{"compound": "Dy2CdGe2", "space_group": "#127", "method": "HSE06", "ratio of a-axis electrical conductivity to relaxation time at 300 K without doping [×10¹⁸ per Ω m s]": 170, "ratio of a-axis electrical conductivity to relaxation time at 600 K without doping [×10¹⁸ per Ω m s]": 170, "ratio of a-axis electrical conductivity to relaxation time at 900 K without doping [×10¹⁸ per Ω m s]": 170, "σ_cc/τ at zero doping and T = 300 K [×10¹⁸ per Ω m s]": 260, "σ_cc/τ at zero doping and T = 600 K [×10¹⁸ per Ω m s]": 260, "σ_cc/τ at zero doping and T = 900 K [×10¹⁸ per Ω m s]": 250}
{"compound": "ThCr2Si2-type BaZn2P2", "method": "r2SCAN with spin–orbit coupling", "remark": "The undoped crystal's own electrons and holes change the coefficient by 10 μV/K or more up to 10¹⁸ per cm³ at 300 K, up to 10¹⁹ at 600 K and up to 10²⁰ at 900 K, and the second set's often at heavier doping and lower temperature too. Those values, of which some even have their sign reversed, hang on the gap, and on giving electrons and holes the same relaxation time. r2SCAN usually makes a gap too narrow. HSE06 gives these bands a gap of 0.53 eV", "ratio of a-axis electrical conductivity to relaxation time at 300 K without doping [×10¹⁸ per Ω m s]": 0.091, "ratio of a-axis electrical conductivity to relaxation time at 600 K without doping [×10¹⁸ per Ω m s]": 0.92, "ratio of a-axis electrical conductivity to relaxation time at 900 K without doping [×10¹⁸ per Ω m s]": 2.8, "σ_cc/τ at zero doping and T = 300 K [×10¹⁸ per Ω m s]": 0.090, "σ_cc/τ at zero doping and T = 600 K [×10¹⁸ per Ω m s]": 0.72, "σ_cc/τ at zero doping and T = 900 K [×10¹⁸ per Ω m s]": 1.7}